| crystal | space group | system | method | remark | result | measured |
|---|---|---|---|---|---|---|
| Hf3O3N2 | Cm | interstitial N, in the growth that favours it most | r²SCAN with HSE06 band edges | - | energy of defect formation with the Fermi level at the gap centre 3.00 eV | - |
| K2NaTcO4 | I-4 | - | r²SCAN | - | in-plane electron effective mass m*ab 1.7 m_e; electron mass parallel to the c-axis 4.1 m_e | - |
| La2Pt2Au | P4/mbm | - | r²SCAN | - | Vzz at the La nucleus -5.65 ×10²¹ V/m²; magnitude of CQ(La) 28.2 MHz; maximum lanthanum nuclear quadrupole resonance (NQR) frequency 5.66 MHz | - |
| cotunnite (lead chloride) | - | lattice parameters and atomic positions from r2SCAN+rVV10 | G₀W₀@r²SCAN | - | calculated band-gap energy 5.67 eV | band gap 4.88 eV (orthorhombic, 298 K) |
| CsCl-type TmMg | - | - | r²SCAN | - | reflectivity for light of wavelength 450 nm 52 %; reflectivity for light of wavelength 550 nm 55 %; reflectivity for light of wavelength 633 nm 57 %; reflectivity for light of wavelength 650 nm 57 % | - |
| AgCuAl2Se4 | I-42m | - | HSE06 | - | calculated band-gap energy 1.75 eV | - |
| InB4N3P2 | Imm2 | - | r²SCAN | - | calculated band-gap energy 1.38 eV | - |
| SrZnCl4 | I41/a | conduction electrons | r²SCAN with spin–orbit coupling | - | thermopower at 900 K for a doping level of 1e+18 cm⁻³ -642 μV/K; thermopower at 900 K for a doping level of 1e+19 cm⁻³ -446 μV/K; thermopower at 900 K for a doping level of 1e+20 cm⁻³ -267 μV/K; thermopower at 900 K for a doping level of 1e+21 cm⁻³ -115 μV/K | - |
| Ti3TaSi2 | Cmmm | - | r²SCAN | - | formation energy from the elements -0.54 eV/atom | - |
| LiBe2BO4 | I-4 | - | r²SCAN | - | mean atomic volume 6.9 Å3/atom | - |
| (100) HfAu4Zn surface | C2/m | terminated by Au over Au and HfZn | r²SCAN | - | tensile surface stress τ averaged over in-plane directions 2.3 N/m | - |
| CdPt3O6 | Cmmm | - | r²SCAN | - | mean atomic volume 11.7 Å3/atom | - |
| SnIrS | P21/c | - | r²SCAN | - | Sn-projected mean phonon frequency 159 cm⁻¹; Ir-projected mean phonon frequency 135 cm⁻¹; S-projected mean phonon frequency 280 cm⁻¹ | - |
| Ca2Pd4Ga3Al | P-4m2 | - | r²SCAN | - | σ_abs/V for a small spherical nanoparticle in water at λ = 400–700 nm 33 μm²/μm³; σ_abs/V for a small spherical nanoparticle in water at λ = 700–1350 nm 3.7 μm²/μm³ | - |
| V2CuGa | Ama2 | - | WC | - | density of states within about 0.2 eV of the Fermi energy 0.948 states/eV per atom | - |
| hexagonal LiPd(0001)/trigonal Sb2Te(0001) junction | - | - | r²SCAN+rVV10 | - | work of separation per unit area 1.55 J/m^2; shortest interatomic distance across the interface 2.54 Å; ΔΦ (LiPd relative to Sb2Te) 0.945 eV | - |
| NiP2TeO8 | P21/m | - | r²SCAN+U | - | separation of the two highest valence bands in the VBM spin channel 0.00 eV | - |
| Zr-terminated ZrB2(0001) covered by Pd(111) | - | - | r²SCAN+rVV10 | this method failed its lab check | interface separation energy 5.52 J/m^2; interfacial work of adhesion (bounded above by 2γ of the metal) 3.78 J/m^2; wetting angle θ 0 degrees | - |
| MgZn2Te2Se | P3m1 | - | HSE06 | - | calculated smallest direct gap 2.31 eV; calculated band gap with SOC 2.00 eV | - |
| Zr8O2N3 | C2/m | - | r²SCAN | - | product of resistivity and electron mean free path along the least favourable axis 28.5 ×10⁻¹⁶ Ω m² | - |
| K4Mn3F12 | I41/amd | - | HSE06 | - | calculated band-gap energy 2.93 eV | - |
| strontium oxide (SrO) | P4/mnc | - | HSE06 | - | calculated band-gap energy 3.96 eV | SrO (Fm-3m): band gap 5.8 eV |
| CuPtSe4 | C2/m | - | r²SCAN+rVV10 | - | product of resistivity and electron mean free path along the least favourable axis 31.6 ×10⁻¹⁶ Ω m² | - |
| La3CrAlS7 | P63 | selenium substitutional on sulfur (site 1 of 3), 1 of 14 replaced | PBEsol | doubtful: the moment doesn't fit the electron count, so bands are partly filled on this k-mesh | net μ_spin per cell 7.5 μ_B; max. atomic spin moment ms 3.132 μ_B | - |